Simulation summary

crystal; space group; case; functional; remark; γ_surf [J/m²]
CdI; P-3m1; (10-14) surface; r2SCAN+rVV10; perhaps lowered by a distortion; 0.2
PF₃ (001) surface; Pnma; -; r2SCAN+rVV10; -; 0.1
LiAlTe₂ (120) surface; Pna2₁; -; r²SCAN; -; 0.4
NaSrAs (101̄0) surface; P6̄2m; -; r²SCAN; -; 0.8
SrAl4O7; C2/c; (31-1) surface; r2SCAN+rVV10; -; 1.5
Ni₃Pt₂ (201̄) surface; P1̄; -; r²SCAN; -; 1.8
SrCoZnP (101) surface; P4/nmm; 10.6 Å thick; MACE-MPA-0 (machine-learned potential); -; 0.7
Pt₂ZnGe₂ (112̄0) surface; P3̄m1; 8.6 Å thick; LDA (VWN); doubtful: it includes the strain energy of another functional's geometry; 1.0
Cd₆Se₅Te (101̄0) surface; P31m; 19.6 Å thick; N12; doubtful: it includes the strain energy of another functional's geometry; 0.2
ordered Hg₀.₅Cd₀.₅Te (120) surface; Pna2₁; -; r2SCAN+rVV10; -; 0.3
Ba₄BiInO₈ (100) surface; Cmmm; -; r²SCAN; -; 0.9
Ir₂InB₂ (105) surface; I4/mmm; -; r²SCAN; -; 1.4
Ge₇Se (001) surface; P2/m; -; r²SCAN; -; 0.5
Sc₄OsPt₃ (001) surface; P4/mmm; -; r²SCAN; -; 1.7
Ba₃(PSe₄)(PO₄); P1̄; (001) surface; r²SCAN; -; 0.2
BeGa₂Se₄ (102) surface; I4̄; -; r2SCAN+rVV10; -; 0.7
beta-K₂CrO₄ (001) surface; -; spin-unpolarized; r²SCAN; -; 0.3
Cs2SnH6; Fm-3m; (311) surface; r²SCAN; -; 0.1
Mo₃Al₂C (100) surface; P4₁32; half a layer of MoC termination above Al; r²SCAN; -; 2.5
Rh7B3; P63mc; (10-12) surface; r²SCAN; -; 2.2
Sr2Pd2In; C2/c; (11-1) surface; r2SCAN+rVV10; -; 0.9
ScNi2P2; I4/mmm; (001) surface, ending in half a plane of Sc over P; r²SCAN; -; 1.3
ordered ZnSe₀.₂Te₀.₈ (100) surface; I4̄m2; 4.2 Å thick; r²SCAN; -; 0.3
GdPd₂Ag (111) surface; P4/mmm; -; r²SCAN; -; 1.1
AgFeV₂O₇ (112) surface; P1̄; -; r²SCAN; -; 0.5
SnSiS₃ (100) surface; P2₁/c; half a layer of S termination above Si; r2SCAN+rVV10; -; 0.2
potarite (PdHg); -; (211) surface; r²SCAN; -; 0.9
LaBiO2Se; P21/m; (010) surface, 8.1 Å film; HSEsol+SOC; doubtful: it includes the strain energy of another functional's geometry; 0.6
ZnSiAsP (223̄) surface; Cc; -; r2SCAN+rVV10; -; 1.1
Sc₅GeTe₅ (010) surface; C2/m; -; r2SCAN+rVV10; -; 0.5
AgHg₂AlTe₄ (101) surface; I4̄; -; r²SCAN; may be polar; 0.3
KMgPO4·H2O; Pmn21; (110) surface, ending in H over O and O; r²SCAN; -; 0.5